Simulation summary

Q: What does HSE06+SOC give for conduction-band electrons in half-Heusler ZrFeTe?
A: The Seebeck coefficient (1e+18 cm⁻³ doping, 600 K) is -767 uV/K, the Seebeck coefficient (1e+19 cm⁻³ doping, 600 K) is -569 uV/K, the Seebeck coefficient (1e+20 cm⁻³ doping, 600 K) is -374 uV/K and the Seebeck coefficient (1e+21 cm⁻³ doping, 600 K) is -196 uV/K.

Task: estimate the r²SCAN+SOC result for electrons in YSc3O6 (Ia-3).
Answer: Seebeck coefficient (1e+18 cm⁻³ doping, 600 K) -593 uV/K, Seebeck coefficient (1e+19 cm⁻³ doping, 600 K) -396 uV/K, Seebeck coefficient (1e+20 cm⁻³ doping, 600 K) -206 uV/K and Seebeck coefficient (1e+21 cm⁻³ doping, 600 K) -64 uV/K

Task: estimate the r²SCAN+SOC result for holes in Hg2ZnO3 (Cmc21) (remark: The undoped crystal's own electrons and holes change the coefficient by 10 μV/K or more up to 10²⁰ per cm³ at 300 K, up to 10²⁰ at 600 K and up to 10²¹ at 900 K, and the second set's often at heavier doping and lower temperature too. Those values, of which some even have their sign reversed, hang on the gap, and on giving electrons and holes the same relaxation time. r2SCAN usually makes a gap too narrow. HSE06 gives these bands a gap of 0.08 eV).
Answer: Seebeck coefficient (1e+18 cm⁻³ doping, 600 K) -60 uV/K, Seebeck coefficient (1e+19 cm⁻³ doping, 600 K) -48 uV/K, Seebeck coefficient (1e+20 cm⁻³ doping, 600 K) 72 uV/K and Seebeck coefficient (1e+21 cm⁻³ doping, 600 K) 122 uV/K

Task: estimate the HSE06+SOC result for valence-band holes in SnHfBa2O6 (Fm-3m, cubic).
Answer: Seebeck coefficient (1e+18 cm⁻³ doping, 600 K) 807 uV/K, Seebeck coefficient (1e+19 cm⁻³ doping, 600 K) 608 uV/K, Seebeck coefficient (1e+20 cm⁻³ doping, 600 K) 410 uV/K and Seebeck coefficient (1e+21 cm⁻³ doping, 600 K) 214 uV/K

Task: estimate the r²SCAN+SOC result for conduction-band electrons in anti-Ruddlesden-Popper Sr4Sb2O.
Answer: Seebeck coefficient (1e+18 cm⁻³ doping, 600 K) -434 uV/K, Seebeck coefficient (1e+19 cm⁻³ doping, 600 K) -243 uV/K and Seebeck coefficient (1e+20 cm⁻³ doping, 600 K) -93 uV/K

Task: estimate the HSE06+SOC result for conduction-band electrons in PtLaSbO6 (P312, trigonal).
Answer: Seebeck coefficient (1e+18 cm⁻³ doping, 600 K) -762 uV/K, Seebeck coefficient (1e+19 cm⁻³ doping, 600 K) -564 uV/K, Seebeck coefficient (1e+20 cm⁻³ doping, 600 K) -368 uV/K and Seebeck coefficient (1e+21 cm⁻³ doping, 600 K) -184 uV/K

Q: What does HSE06+SOC give for conduction-band electrons in In3GeO6 (Cmc21, orthorhombic)?
A: The Seebeck coefficient (1e+18 cm⁻³ doping, 600 K) is -2 uV/K, the Seebeck coefficient (1e+19 cm⁻³ doping, 600 K) is -2 uV/K, the Seebeck coefficient (1e+20 cm⁻³ doping, 600 K) is -2 uV/K and the Seebeck coefficient (1e+21 cm⁻³ doping, 600 K) is 0 uV/K.

Q: What does r²SCAN+SOC give for conduction-band electrons in CaC4O4 (I41/amd, tetragonal)?
A: The Seebeck coefficient (1e+18 cm⁻³ doping, 600 K) is -760 uV/K, the Seebeck coefficient (1e+19 cm⁻³ doping, 600 K) is -562 uV/K, the Seebeck coefficient (1e+20 cm⁻³ doping, 600 K) is -364 uV/K and the Seebeck coefficient (1e+21 cm⁻³ doping, 600 K) is -175 uV/K.

Q: What does r²SCAN+SOC give for valence-band holes in Ti3O3N2 (Cmcm, orthorhombic)?
A: The Seebeck coefficient (1e+18 cm⁻³ doping, 600 K) is 583 uV/K, the Seebeck coefficient (1e+19 cm⁻³ doping, 600 K) is 386 uV/K, the Seebeck coefficient (1e+20 cm⁻³ doping, 600 K) is 201 uV/K and the Seebeck coefficient (1e+21 cm⁻³ doping, 600 K) is 85 uV/K.

Task: estimate the HSE06+SOC result for conduction-band electrons in UK2GeO6 (P42/m, tetragonal) (remark: The electrons are so heavy that they may hop rather than move in bands, which the calculation assumes).
Answer: Seebeck coefficient (1e+18 cm⁻³ doping, 600 K) -820 uV/K, Seebeck coefficient (1e+19 cm⁻³ doping, 600 K) -622 uV/K, Seebeck coefficient (1e+20 cm⁻³ doping, 600 K) -423 uV/K and Seebeck coefficient (1e+21 cm⁻³ doping, 600 K) -222 uV/K

Q: What does HSE06+SOC give for conduction-band electrons in ZrSrF6 (Cmme, orthorhombic) (remark: The electrons are so heavy that they may hop rather than move in bands, which the calculation assumes)?
A: The Seebeck coefficient (1e+18 cm⁻³ doping, 600 K) is -810 uV/K, the Seebeck coefficient (1e+19 cm⁻³ doping, 600 K) is -611 uV/K, the Seebeck coefficient (1e+20 cm⁻³ doping, 600 K) is -413 uV/K and the Seebeck coefficient (1e+21 cm⁻³ doping, 600 K) is -212 uV/K.

Task: estimate the r²SCAN+SOC result for conduction-band electrons in AgYOTe (P4/nmm, tetragonal).
Answer: Seebeck coefficient (1e+18 cm⁻³ doping, 600 K) -731 uV/K, Seebeck coefficient (1e+19 cm⁻³ doping, 600 K) -533 uV/K, Seebeck coefficient (1e+20 cm⁻³ doping, 600 K) -339 uV/K and Seebeck coefficient (1e+21 cm⁻³ doping, 600 K) -159 uV/K

Q: What does HSE06+SOC give for valence-band holes in ordered Sr0.5Ca0.5Te (R-3m, rhombohedral)?
A: The Seebeck coefficient (1e+18 cm⁻³ doping, 600 K) is 543 uV/K, the Seebeck coefficient (1e+19 cm⁻³ doping, 600 K) is 346 uV/K, the Seebeck coefficient (1e+20 cm⁻³ doping, 600 K) is 163 uV/K and the Seebeck coefficient (1e+21 cm⁻³ doping, 600 K) is 50 uV/K.

Q: What does r²SCAN+SOC give for valence-band holes in wurtzstannite CdCu2GeS4 (remark: The undoped crystal's own electrons and holes change the coefficient by 10 μV/K or more up to 10¹⁹ per cm³ at 900 K, and the second set's often at heavier doping and lower temperature too. Those values hang on the gap, and on giving electrons and holes the same relaxation time. r2SCAN usually makes a gap too narrow. HSE06 gives these bands a gap of 1.67 eV)?
A: The Seebeck coefficient (1e+18 cm⁻³ doping, 600 K) is 662 uV/K, the Seebeck coefficient (1e+19 cm⁻³ doping, 600 K) is 467 uV/K, the Seebeck coefficient (1e+20 cm⁻³ doping, 600 K) is 280 uV/K and the Seebeck coefficient (1e+21 cm⁻³ doping, 600 K) is 131 uV/K.

Task: estimate the HSE06+SOC result for conduction-band electrons in ordered Mg0.5Cd0.5SiP2 (I-4, tetragonal).
Answer: Seebeck coefficient (1e+18 cm⁻³ doping, 600 K) -468 uV/K, Seebeck coefficient (1e+19 cm⁻³ doping, 600 K) -275 uV/K and Seebeck coefficient (1e+20 cm⁻³ doping, 600 K) -126 uV/K

Task: estimate the r²SCAN+SOC result for valence-band holes in Rh2O3(II)-type Ga2O3.
Answer: Seebeck coefficient (1e+18 cm⁻³ doping, 600 K) 885 uV/K, Seebeck coefficient (1e+19 cm⁻³ doping, 600 K) 687 uV/K, Seebeck coefficient (1e+20 cm⁻³ doping, 600 K) 488 uV/K and Seebeck coefficient (1e+21 cm⁻³ doping, 600 K) 291 uV/K